Calculated properties

formula	symmetry	system	functional	longitudinal elastic constant supplied to AMSET [GPa]
Ba4Bi2O	I4mm	-	strained cells' stresses (r²SCAN+rVV10)	61
NbSe₂I₂	C2/m	temperature: 600, bands: hse06, carriers: electrons, doping: 19	strained cells' stresses (r²SCAN+rVV10)	39